Calculated properties

Formula  Space group  Theory  Result
orthorhombic Sc₄BS₃  Cmmm  DFT-r2SCAN  ε_1 at 633 nm 2.4; imaginary part of the dielectric function at 633 nm 9.0
rhombohedral SnCdTl₂Br₆  R3  r2SCAN+rVV10  effective hole mass parallel to the ab plane 0.93 m₀; m_h* (∥ c) 0.92 m₀